According to PBEsol, As2GaN3 (P3m1) (remark: without LO-TO splitting) has a highest zone-center phonon frequency of 799 cm⁻¹.

According to GLLB-SC, AlB3N4 (Imm2) (at 1.5 GPa) (remark: doubtful) has a hole mass (harmonic mean over directions) of 1.304 m_e.

At the r²SCAN level, KLiP2S6 (P1) shows an electronic permittivity by r2SCAN of 4.51.

According to PBE, Sr2BiUTe2 (C2/m) has a density of 6.71 g/cm³, an energy above competing phases of 142 meV/atom, a cohesive energy of 3.83 eV/atom and a states at Fermi level of 0.67 per eV per atom.

At the r2SCANh level, cubic perovskite CsTaO₃ shows a calculated least direct gap of 2.99 eV and a density of 8.72 g/cm³.

At the GW (G0W0@PBE) level, B₂NP (P3m1) (+0.8% uniaxial deformation along [11̄00]) shows a calculated band gap of 1.07 eV.

At the PBEsol level, Ca3Bi2 (P-3m1) shows a bulk modulus of 33 GPa.

According to r2SCAN with independent particles and HSE06's gap, where absorption reaches 1 per μm, Hg₆(PF₆)Te₄F₃ (I4/m) (remark: 0.40 eV above the gap) has a photon energy at which absorption reaches 1 per μm of 3.51 eV.

At the r²SCAN level, Hg₂SnSe₄ (I4̄) shows an electronic permittivity by r2SCAN of 9.53.

At the r²SCAN level, Ag₃BO₃-II shows a density of 6.31 g/cm³, an energy above competing phases of 6 meV/atom and a cohesive energy of 4.35 eV/atom.

According to r2SCAN+rVV10, MnCuP (P4/nmm) has a density of 5.75 g/cm³, an energy above competing phases of 41 meV/atom and a cohesive energy of 4.06 eV/atom.

At the r2SCAN linear response, mean field level, LiMnO₂ (P2₁/c) shows a mean-field Néel temperature by linear response of 520 K.